With PET-MAD-S 1.6 (machine-learned potential), we obtain for Pt3AuBi8 [R-3] a volume of the unit cell (hexagonal axes) of 950.2 Å³ and a number of atoms in the cell of 36. With PET-OMAD-S (machine-learned potential), we obtain for 6H-carborundum a volume of the unit cell of 124.2 Å³ and a number of formula units Z of 6. With r²SCAN+D3(BJ)-ATM+SOC, we obtain for Ru2Ga3 [I4/mmm] a conventional cell volume of 136.7 Å³ and a number of atoms in the cell of 10. Calculations on ScHf3N4 [C2/m] with DFT (r2SCAN) yield a unit cell volume (Z = 2) of 184.2 Å³ and a volume per atom of 11.51 Å³.